Simulation summary

Calculations on Rb2Pt(IO3)6 in R-3, #148 with r2SCAN meta-GGA yield a conventional cell volume (hexagonal axes) of 1301 Å³ and a number of formula units Z of 3.